Calculated properties

We ran DFT (r2SCAN) on tetragonal SrIrPdAl₂ in P4/nmm, tetragonal and found that its elastic stiffness constant C11 is 141 GPa, its elastic stiffness constant C12 is 68.4 GPa, its elastic stiffness constant C13 is 96.8 GPa, its elastic stiffness constant C33 is 140 GPa, its elastic stiffness constant C44 is 38.0 GPa and its elastic stiffness constant C66 is 13.8 GPa.
When orthorhombic Sr₂ZnAs in Amm2, orthorhombic is calculated with r²SCAN+rVV10, the elastic stiffness constant C11 is 70.7 GPa, the elastic stiffness constant C12 is 26.9 GPa, the elastic stiffness constant C13 is 25.4 GPa, the elastic stiffness constant C22 is 76.5 GPa, the elastic stiffness constant C23 is 20.4 GPa and the elastic stiffness constant C33 is 73.5 GPa.
We ran r²SCAN+rVV10 on monoclinic Rb₂Mg₂S₃ in C2/m, monoclinic and found that its elastic stiffness constant C44 is 20.4 GPa, its elastic stiffness constant C55 is 9.0 GPa, its elastic stiffness constant C66 is 11.6 GPa, its elastic stiffness constant C15 is 2.1 GPa, its elastic stiffness constant C25 is -1.8 GPa and its elastic stiffness constant C35 is -0.6 GPa.
We ran DFT (r2SCAN) on orthorhombic La₄Co₂Ag in Cmcm, orthorhombic and found that its elastic stiffness constant C11 is 66.0 GPa, its elastic stiffness constant C12 is 34.9 GPa, its elastic stiffness constant C13 is 30.1 GPa, its elastic stiffness constant C22 is 52.3 GPa, its elastic stiffness constant C23 is 33.2 GPa and its elastic stiffness constant C33 is 69.8 GPa.
When Cs2Mn(SO4)2·6H2O in P21/c is calculated with r²SCAN+U, the elastic stiffness constant C11 is 38.5 GPa, the elastic stiffness constant C12 is 19.1 GPa, the elastic stiffness constant C13 is 22.4 GPa, the elastic stiffness constant C22 is 41.5 GPa, the elastic stiffness constant C23 is 14.5 GPa and the elastic stiffness constant C33 is 38.9 GPa.
When monoclinic Cd₂Zn₂TeSe₃ in C2, monoclinic is calculated with r²SCAN+rVV10, the elastic stiffness constant C44 is 28.4 GPa, the elastic stiffness constant C55 is 17.9 GPa, the elastic stiffness constant C66 is 28.8 GPa, the elastic stiffness constant C15 is -8.7 GPa, the elastic stiffness constant C25 is 0.3 GPa and the elastic stiffness constant C35 is 7.4 GPa.
When Hf2CoIn in C2/m is calculated with DFT (r2SCAN), the elastic stiffness constant C11 is 167 GPa, the elastic stiffness constant C12 is 97.5 GPa, the elastic stiffness constant C13 is 70.9 GPa, the elastic stiffness constant C22 is 173 GPa, the elastic stiffness constant C23 is 73.1 GPa and the elastic stiffness constant C33 is 197 GPa.
We ran DFT (r2SCAN) on hexagonal Ba₄SrInGa₅ in P6̄m2, hexagonal and found that its elastic stiffness constant C11 is 52.9 GPa, its elastic stiffness constant C12 is 5.7 GPa, its elastic stiffness constant C13 is 17.3 GPa, its elastic stiffness constant C33 is 59.7 GPa and its elastic stiffness constant C44 is 17.6 GPa.